Q: What does DFT-r2SCAN give for orthorhombic NbRhIr₄ intermetallic (Cmmm, orthorhombic)?
A: The elastic constant C11 is 536 GPa, the elastic constant C12 is 242 GPa, the elastic constant C13 is 225 GPa, the elastic constant C22 is 515 GPa, the elastic constant C23 is 225 GPa and the elastic constant C33 is 532 GPa.

Q: What does DFT-r2SCAN give for tetragonal lanthanum cobalt ruthenium phosphide (La₂Co₃RuP₄) (P4̄m2, tetragonal)?
A: The elastic constant C11 is 281 GPa, the elastic constant C12 is 100 GPa, the elastic constant C13 is 104 GPa, the elastic constant C33 is 227 GPa, the elastic constant C44 is 111 GPa and the elastic constant C66 is 83.1 GPa.

Task: estimate the r2SCAN+U result for monoclinic yttrium nickel platinum oxide (Y₂NiPtO₆) (P2₁/c, monoclinic).
Answer: elastic constant C11 258 GPa, elastic constant C12 166 GPa, elastic constant C13 122 GPa, elastic constant C22 321 GPa, elastic constant C23 155 GPa and elastic constant C33 270 GPa

Task: estimate the DFT-r2SCAN result for PrB2O4Cl (P-1).
Answer: elastic constant C24 -14.0 GPa, elastic constant C25 -2.1 GPa, elastic constant C26 -4.8 GPa, elastic constant C34 3.2 GPa, elastic constant C35 -0.5 GPa and elastic constant C36 11.2 GPa